Simulation summary

MS-PBEl gives PdZr2Sb3 (P-4m2) a cell volume V of 133.1 Å³ and a number of atoms in the cell of 6.